crystal; symmetry; functional; remark; result
SrYO2; P-1; r²SCAN; the magnetic order is undecided; "largest atomic moment 0.03 μB; magnetisation 0.01 T; size of the spin polarisation at Fermi level 8 %"
Na2MnSnO4; P2/c; r²SCAN+U; -; "largest atomic moment 4.24 μB; magnetisation 0.00 T; lead of parallel spins over the best other order -15 meV per magnetic atom"
Zr11NbSn6; P-31m; r²SCAN; the magnetic order is undecided; "largest atomic moment 0.19 μB; magnetisation 0.01 T; size of the spin polarisation at Fermi level 16 %; lead of parallel spins over the best other order 4 meV per magnetic atom"
CaMnC; P4/nmm; r²SCAN+rVV10; -; "largest atomic moment 1.86 μB; magnetisation 0.00 T; size of the spin polarisation at Fermi level 0.00 %; lead of parallel spins over the best other order -14 meV per magnetic atom"
MgV2O5; Cmcm; r²SCAN+U; -; "largest atomic moment 0.70 μB; magnetisation 0.00 T; lead of parallel spins over the best other order -3 meV per magnetic atom"
MgMo2O5; Cmcm; r²SCAN+U; -; "largest atomic moment 1.01 μB; magnetisation 0.00 T; lead of parallel spins over the best other order -34 meV per magnetic atom"
SrZnNiO3; Pmmn; r²SCAN+U; -; "largest atomic moment 1.63 μB; magnetisation 0.00 T; lead of parallel spins over the best other order -28 meV per magnetic atom"
Bi6FeNb3O18; P1; HSE; -; "largest atomic moment 3.90 μB; magnetisation 0.00 T; lead of parallel spins over the best other order -2 meV per magnetic atom"